Task: estimate the PBEsol result for the silver indium tin telluride AgInSnTe₄ (I4̄).
Answer: unit cell volume 463.3 Å³ and number of atoms in the cell 14

Task: estimate the PBEsol result for SnGeSi₂O₈ (Imm2).
Answer: unit cell volume 225.0 Å³ and number of formula units Z 2

Task: estimate the PBEsol+U result for anhydrous calcium sulfate (F4̄3m).
Answer: unit cell volume (Z = 4) 604.9 Å³

Task: estimate the r2SCAN result for Ag₂ZnSnSTe₃ (Cm).
Answer: unit cell volume 473.0 Å³ and number of formula units Z 2

Q: What does MACE-MPA-0 (machine-learned potential) give for WGeTi (C2/m) (remark: doubtful)?
A: The unit cell volume is 194.0 Å³ and the number of atoms in the cell is 12.

Q: What does PBEsol give for Ag₄TeSe (P2₁)?
A: The unit cell volume is 247.1 Å³ and the number of formula units Z is 2.

Q: What does r2SCAN+rVV10 give for KF (Fm-3m)?
A: The unit cell volume (Z = 4) is 147.1 Å³.

Task: estimate the HSE06 result for the yttrium indium selenide YInSe₂ (R3̄m).
Answer: unit cell volume (hexagonal axes, 12 atoms) 343.3 Å³

Q: What does LDA give for cadmium(II) telluride?
A: The unit cell volume (Z = 4) is 260.4 Å³.

Q: What does EAM (force field) give for trinickel aluminide (Pmmn)?
A: The unit cell volume is 96.96 Å³ and the number of formula units Z is 2.

Task: estimate the r2SCAN0 result for brüggenite (Ca(IO₃)₂·H₂O).
Answer: unit cell volume 627.8 Å³ and number of formula units Z 4

Q: What does WC give for half-Heusler ScPdSb (F4̄3m)?
A: The unit cell volume is 250.1 Å³, the number of atoms in the cell is 12 and the volume per atom is 20.84 Å³.

Q: What does r2SCAN give for the Pd-Ag compound PdAg₃ (P6₃/mmc)?
A: The unit cell volume (Z = 2) is 133.0 Å³.

Q: What does r2SCAN give for the lithium mercury lead oxide Li₂HgPbO₄ (I4̄2m) (remark: doubtful: it relaxed to a cell whose proportions differ from the given one's by over 8%)?
A: The unit cell volume (Z = 2) is 210.5 Å³.

Task: estimate the MACE-MPA-0 (machine-learned potential) result for the zirconium titanium nitride Zr₃TiN₄ (R3̄m).
Answer: unit cell volume (hexagonal axes) 278.1 Å³ and number of formula units Z 3

Q: What does PBE give for Li13Ga5 (P-3m1)?
A: The unit cell volume (18 atoms) is 285.7 Å³.

Q: What does r2SCAN give for the In-Pb-Bi compound In₂PbBi₂ (C2/m)?
A: The unit cell volume (Z = 4) is 605.2 Å³.

Task: estimate the r2SCAN result for Cr₄Zn₂CN (P3̄m1).
Answer: unit cell volume 92.00 Å³ and number of formula units Z 1

Q: What does PBE give for Dy₂FeSbAs (Cmcm)?
A: The unit cell volume is 449.8 Å³, the number of atoms in the cell is 20 and the volume per atom is 22.49 Å³.

Task: estimate the r2SCAN result for Lu2Hf4O11 (Cm).
Answer: unit cell volume (Z = 4) 808.5 Å³ and volume per atom 11.89 Å³

Task: estimate the PBEsol result for the Mn-Ni-Ga compound MnNi₆Ga (P4/mmm).
Answer: unit cell volume 86.83 Å³ and number of atoms in the cell 8

Q: What does PBEsol give for Na2ZnMnCl6 (R3)?
A: The unit cell volume (hexagonal axes) is 648.1 Å³ and the number of atoms in the cell is 30.

Q: What does r2SCAN give for Hf2PbC (P63/mmc)?
A: The unit cell volume (Z = 2) is 143.4 Å³.

Task: estimate the r2SCAN result for VNF (P4/mmm).
Answer: unit cell volume (3 atoms) 29.94 Å³ and volume per atom 9.980 Å³